vdW-DF2 run on (100)-oriented tetragonal GeSiC surface [#109], thickness t = 10.0 Å (remark: doubtful: it includes the strain energy of another functional's geometry) finished: E_surf = 0.84 J m⁻²
GAM run on hexagonal thallous arsenate (Tl₃AsO₄) [#173] (remark: doubtful: it includes the strain energy of another functional's geometry) finished: E_f = -1.04 eV atom⁻¹
DFT (r2SCAN) run on Al_Si at the rough SiO₂/Si(001) interface, 1.69 x 10^14 cm^-2 (remark: a nearly equal site gives another shift; includes band bending; an idealized interface; this method failed its lab check) finished: ΔV_dopant (electron energy, SiO₂ − Si) = 0.51 eV
HSE06 + SOC run on BaSrPdO3 [C2/m], electrons finished: thermopower at 600 K for a doping level of 1e+18 cm⁻³ = -664 uV/K, thermopower at 600 K for a doping level of 1e+19 cm⁻³ = -466 uV/K, thermopower at 600 K for a doping level of 1e+20 cm⁻³ = -269 uV/K, thermopower at 600 K for a doping level of 1e+21 cm⁻³ = -86 uV/K
HSE06+D3 run on rhombohedral BiScTe₃ [#160] finished: cell volume per atom = 29.9 Å^3/atom
r²SCAN+rVV10 run on Ba5InTe6 [C2/m] finished: valence-band separation E_v1 − E_v2 within the VBM spin channel = 0.64 eV
DFT (r2SCAN) run on Mg2Al5 [C2/c] finished: number of 3p electrons per aluminum atom in filled states = 2.4, occupied Al 3p band center relative to the Fermi level = -3.88 eV
DFT (PBEsol) run on orthorhombic ZnGaSnBi₂Sb [#44] finished: maximum zone-centre vibrational frequency of the computational cell = 198.7 cm⁻¹, ΔE_mix vs. Imm2 ZnGaSnSb₃ and Imm2 ZnGaSnBi₃ = -2.672 meV atom⁻¹
DFT (LDA) run on tetragonal Mg₃YPd₄ [#123] finished: density of states within about 0.2 eV of the Fermi energy = 0.354 states/eV per atom
DFT (r2SCAN) run on CrRuP [Pnma] finished: electron effective mass along the a axis = 1.1 m0, electron effective mass along c = 1.7 m0, electron effective mass m_e* along the b direction = 2.2 m0
WC run on tetragonal Pb₄V₃O₁₀ [#139] finished: density of states within about 0.4 eV of the Fermi energy = 0.368 states/eV per atom, electron spin polarization in an energy window around E_F = 64.84 %, maximum local spin moment = 0.958 Bohr magnetons
r²SCAN with HSE06 band edges run on monoclinic titanium pyroarsenate (TiAs₂O₇) [#15], Nb-on-Ti substitution finished: spectral width of the emission at T = 300 K (h⁺ capture, initial q = 0) = 0.66 eV